{"compound": "AsBi₂₆MnS₂Se₁₈Th", "space_group": "P1", "method": "r²SCAN+rVV10", "remark": "the magnetic order is undecided", "total magnetic moment [μB/formula unit]": 4.92}
{"compound": "Mg₃NiO₄", "space_group": "Pmmn", "method": "r²SCAN+U", "remark": "the magnetic order is undecided", "total magnetic moment [μB/formula unit]": 0.00}
{"compound": "GaMn₂Ti", "space_group": "Fm3̄m", "method": "WC", "remark": "doubtful", "total magnetic moment [μB/formula unit]": 3.04}
{"compound": "MgGa2GeO6", "space_group": "P21/c", "method": "r²SCAN", "total magnetic moment [μB/formula unit]": 0.00}